Calculated properties

r²SCAN gives BaCuIrNi (No. 160) a cell volume (hexagonal axes, Z = 3) of 251.8 Å³.
PET-OMat-S+D3(BJ) (machine-learned potential) gives BaMg2As2O8 (R-3) a volume of the conventional unit cell (hexagonal axes) of 512.3 Å³ and a number of atoms in the cell of 39.
r²SCAN gives PtCo3Ge2Si2 (Pm) a volume of the conventional unit cell (8 atoms) of 104.3 Å³ and a volume per atom of 13.04 Å³.
HSEsol predicts that vacancy-ordered double perovskite cesium hafnium chloride has a unit cell volume (36 atoms) of 1126 Å³ and a volume per atom of 31.28 Å³.
LDA predicts that GeSe2Sn2Te2 (No. 12) has a volume of the unit cell (14 atoms) of 376.9 Å³.
LDA gives PdY (No. 63) a unit cell volume of 167.1 Å³ and a number of formula units Z of 4.
r²SCAN predicts that CNb3Ni3 (No. 227) has a volume of the conventional unit cell of 1448 Å³ and a number of atoms in the cell of 112.
r²SCAN gives Ba2HfF8 (Cm) a volume of the unit cell (Z = 2) of 339.7 Å³.
WC gives BaBiCuTe3 (No. 63) a unit cell volume (24 atoms) of 737.6 Å³ and a volume per atom of 30.73 Å³.
HSE gives Ir2Ti2Y (No. 69) a volume of the unit cell of 381.3 Å³ and a number of formula units Z of 4.
GGA-PBEsol predicts that RbTlMg2F6 (P4/mmm) has a cell volume of 134.0 Å³, a number of formula units Z of 1 and a volume per atom of 13.40 Å³.
LDA gives TaNbMo2 (Pm) a unit cell volume of 64.24 Å³ and a number of formula units Z of 1.
HSE predicts that Ag4Al3Cu (No. 10) has a conventional cell volume (8 atoms) of 128.4 Å³.
GGA-PBEsol predicts that MoNbSi4 (No. 123) has a unit cell volume (6 atoms) of 83.07 Å³ and a volume per atom of 13.84 Å³.
HSE gives Hg3Te4Zn (No. 160) a cell volume (hexagonal axes) of 808.8 Å³, a number of formula units Z of 3 and a volume per atom of 33.70 Å³.
r²SCAN gives NiPdSrZn5 (No. 44) a conventional cell volume (Z = 2) of 283.9 Å³.
r2SCAN+rVV10 gives Br16Cd3Zn5 (No. 5) a volume of the unit cell of 2895 Å³ and a number of formula units Z of 4.
GGA-PBE gives Al3AsB2GaP5 (No. 8) a volume of the unit cell of 429.2 Å³, a number of atoms in the cell of 24 and a volume per atom of 17.88 Å³.
MACE-MPA-0 (machine-learned potential) predicts that Br2K3NaO (No. 107) has a volume of the conventional unit cell of 427.4 Å³ and a number of formula units Z of 2.
GGA-PBEsol gives O11Sr4Ti4 (No. 25) a unit cell volume of 236.2 Å³ and a number of atoms in the cell of 19.
PET-OMat-S (machine-learned potential) gives Cl6Na2PbSr (No. 146) a cell volume (hexagonal axes, Z = 3) of 892.5 Å³.
r2SCAN+rVV10 gives Y5Ge2Te2 (Cmce) a conventional cell volume of 936.7 Å³, a number of formula units Z of 4 and a volume per atom of 26.02 Å³.
r²SCAN predicts that B6Co6CrMn4V (No. 38) has a cell volume V (36 atoms) of 335.5 Å³.
r²SCAN gives AcOPZn (No. 129) a unit cell volume (8 atoms) of 155.5 Å³.